Q: What does DFT (r2SCAN) give for hexagonal ScAgIn in #187?
A: The EFG tensor eigenvalue Vzz for In is 14.7 ×10²¹ V/m², the In quadrupolar asymmetry parameter ηQ is 0.00, the absolute value of the nuclear quadrupole coupling constant of indium is 275 MHz and the position of the highest-frequency peak in the indium NQR spectrum is 45.8 MHz.

Q: What does DFT (r2SCAN) give for rhombohedral In3Zr3TiS8 in #166?
A: The EFG tensor eigenvalue Vzz for In is 4.70 ×10²¹ V/m², the In quadrupolar asymmetry parameter ηQ is 0.60, the absolute value of the nuclear quadrupole coupling constant of indium is 87.6 MHz, the position of the highest-frequency peak in the indium NQR spectrum is 14.2 MHz, the EFG tensor eigenvalue Vzz for Zr is -2.06 ×10²¹ V/m² and the Zr quadrupolar asymmetry parameter ηQ is 0.00.

Task: estimate the r2SCAN+rVV10 result for monoclinic SrHgRe2O8 in #12.
Answer: EFG tensor eigenvalue Vzz for Sr 3.55 ×10²¹ V/m², Sr quadrupolar asymmetry parameter ηQ 0.02, absolute value of the nuclear quadrupole coupling constant of strontium 26.2 MHz and position of the highest-frequency peak in the strontium NQR spectrum 4.36 MHz

Task: estimate the DFT (r2SCAN) result for tetragonal Nb8PdGe2Sb4 in #121.
Answer: EFG tensor eigenvalue Vzz for Sb 5.76 ×10²¹ V/m², Sb quadrupolar asymmetry parameter ηQ 0.36, absolute value of the nuclear quadrupole coupling constant of antimony 75.6 MHz and position of the highest-frequency peak in the antimony NQR spectrum 22.1 MHz